First-principles data

Task: estimate the r²SCAN result for RhRuO4 [I41md, no. 109].
Answer: calculated band gap 0.00 eV

Task: estimate the HSE06 result for a (11-20)-oriented surface of TiAuAl [P-6m2, no. 187] (6.5 Å thick layer).
Answer: calculated band gap 0.00 eV

Task: estimate the HSE06 result for HfV3Ru4 [P4/mmm, no. 123].
Answer: calculated band gap 0.00 eV

Task: estimate the revTPSS result for iseite (Mn2Mo3O8).
Answer: calculated band gap 0.68 eV

Task: estimate the r²SCAN+rVV10 result for TbOAt [P4/nmm] (remark: 4f levels left out).
Answer: calculated band gap 3.20 eV

Q: What does HSE06 give for HgSbO3 [C2/m]?
A: The calculated band gap is 1.98 eV.

Q: What does optPBE-vdW give for a (10-10)-oriented surface of Fe7Co2 [P-3m1, no. 164] (13.7 Å thick layer)?
A: The calculated band gap is 0.00 eV.

Q: What does r²SCAN give for Nb2CuGa [P4/mmm, no. 123]?
A: The calculated band gap is 0.00 eV.

Q: What does HSE06+D3 give for arsenolite (arsenious oxide)?
A: The calculated band gap is 5.42 eV.
Experiment gives As4O6 (Fd-3m) a band gap of 4.0 eV (senarmontite type).

Q: What does HSE06 give for YSbSe3 [P21/m, no. 11]?
A: The calculated band gap is 1.34 eV.

Q: What does HSE06 give for GaAlGe2Se2 [R3m]?
A: The calculated band gap is 1.29 eV.

Task: estimate the r²SCAN result for Ta2TeS2 [P21/m, no. 11].
Answer: calculated band gap 0.00 eV

Q: What does HSE06 give for MnScInF6 [P312]?
A: The calculated band gap is 4.78 eV.

Q: What does r²SCANh give for spinel CdRh2O4?
A: The calculated band gap is 2.28 eV.

Q: What does r²SCAN give for BaZnIn3 [I4mm, no. 107]?
A: The calculated band gap is 0.00 eV.

Q: What does r²SCAN+SOC give for TiFe4Pd [F-43m] (on the lattice of ZrFe4Pd) (remark: doubtful)?
A: The calculated band gap is 0.00 eV.

Q: What does LDA give for barium metastannate [C2/m, no. 12]?
A: The calculated band gap is 2.03 eV.
As measured, BaSnO3 (perovskite, Pm-3m) has a band gap of 3.1 eV.

Q: What does HSE06 give for Rb2NiPu3O12 [R-3m]?
A: The calculated band gap is 2.17 eV.

Q: What does DD-r²SCANH give for PbMn2F6 [P-31m, no. 162]?
A: The calculated band gap is 6.46 eV.

Q: What does HSE06 give for a random solid solution of Mg0.125Zn0.875SiN2 [Pna21, no. 33]?
A: The calculated band gap is 4.91 eV.

Task: estimate the r²SCAN result for SrAlSi2 [P-3m1, no. 164].
Answer: calculated band gap 0.00 eV

Task: estimate the r²SCAN+rVV10 result for C12H10BrCuN6 [P-1, no. 2].
Answer: calculated band gap 1.30 eV

Task: estimate the G0W0 with spin-orbit coupling result for CdAu2O4 [I41/a, no. 88].
Answer: calculated band gap 2.89 eV

Task: estimate the r²SCAN result for Ca2ScPt7Ge3 [I-4m2, no. 119].
Answer: calculated band gap 0.00 eV

Task: estimate the LDA result for C12H14Cl4N4O2Pt [P-1, no. 2] (external pressure of 3 GPa).
Answer: calculated band gap 1.53 eV

Q: What does HSE06 give for GeBi2Te4 [R-3m, no. 166] (under biaxial strain of -1% in the (10-10) plane)?
A: The calculated band gap is 0.94 eV.
Experiment gives unstrained GeBi2Te4 (R-3m) a band gap of 0.18 eV.

Q: What does r²SCAN give for Pd5Au6Sn [Immm]?
A: The calculated band gap is 0.00 eV.

Q: What does GW (G₀W₀@r²SCAN) give for Dy4Te3S4 [C2/m, no. 12] (remark: 4f levels left out)?
A: The calculated band gap is 2.47 eV.

Task: estimate the HSE06 result for K3CuZn2F9 [C2/m, no. 12].
Answer: calculated band gap 4.01 eV

Task: estimate the HSE06 result for Na3Sr2NpS6 [C2/m].
Answer: calculated band gap 1.82 eV

Task: estimate the HSE06 result for PNi2GaO6 [R3, no. 146].
Answer: calculated band gap 4.04 eV

Task: estimate the HSE06 result for Na3CuNb2Sb2O12 [P-1, no. 2].
Answer: calculated band gap 1.83 eV